First-principles data

compound  space group  theory  second-order elastic constant C44 [GPa]  Poisson's ratio (Voigt–Reuss–Hill average)  longitudinal wave velocity of the polycrystalline aggregate [km/s]  transverse elastic wave velocity in the polycrystal [km/s]  elastic-constant Debye temperature TD [K]
RhIrNiW  I-4m2  PET-OMat-S (machine-learned potential)  166.8  0.296  5.393  2.902  401.8